Calculated properties

MoWIr2Rh6Ni6 (I-42m) by PBEsol+DMFT => Sommerfeld parameter γ 93.70 mJ/(mol K²)
ZnSr2Ge2O7 melilite by r2SCAN, quasi-harmonic to first order, at constant pressure, with the electrons' part, if any => constant-pressure heat capacity Cp at 300 K computed with the r2SCAN functional 235 J/(mol K)